Simulation summary

compound; space group; theory; result
AlBiF₆; P4₁22; PBE0; "cell volume (Z = 4) 663.0 Å³; volume per atom 20.72 Å³"
Al₆MnGe₂; P6̄2m; DFT-r2SCAN; "cell volume 141.9 Å³; number of formula units Z 1"
ZrY₂N₃; I4/mmm; HISS; "unit cell volume 161.2 Å³; number of formula units Z 2; volume per atom 13.44 Å³"
TlBiS2; R-3m; mBEEF; "conventional cell volume (hexagonal axes) 332.5 Å³; number of atoms in the cell 12"
Mn₆GeSbO₁₂; R3; DFT-r2SCAN; "unit cell volume (hexagonal axes, 60 atoms) 645.6 Å³; volume per atom 10.76 Å³"
Al₂Ta; P6/mmm; DFT (LDA); "conventional cell volume 46.59 Å³; number of formula units Z 1; volume per atom 15.53 Å³"
CaNaSb; Pnma; r2SCAN+rVV10; "unit cell volume 344.4 Å³; number of formula units Z 4"
MoTi; Pm3̄m; DFT (LDA); "volume of the conventional unit cell 29.64 Å³; number of formula units Z 1"
Sc4SiN3; P63/mmc; DFT-r2SCAN; unit cell volume (16 atoms) 211.0 Å³
GaCo₅B₂; Immm; DFT-r2SCAN; "volume of the conventional unit cell (16 atoms) 157.8 Å³; volume per atom 9.860 Å³"
AgTa₈; C2/m; DFT-PBEsol; "unit cell volume 316.4 Å³; number of atoms in the cell 18"
Al₂Ga₃N₃As₂; Cm; PET-OMat-S (machine-learned potential); unit cell volume (20 atoms) 306.6 Å³
ZnPt₂Fe; P4/mmm; DFT-PBEsol; volume of the unit cell (Z = 1) 54.85 Å³
Hf3Si3N8; R3; DFT-r2SCAN; "unit cell volume (hexagonal axes) 487.2 Å³; number of atoms in the cell 42; volume per atom 11.60 Å³"
Al₄InPAs₄; R3m; DFT-PBEsol; "cell volume (hexagonal axes) 699.7 Å³; number of formula units Z 3"
CuNb₂Si₂; Immm; MS-PBEl; cell volume (Z = 2) 145.0 Å³